Simulation summary

Ho3MgBi5 in P63/mcm
functional: r2SCAN
bulk modulus: 60 GPa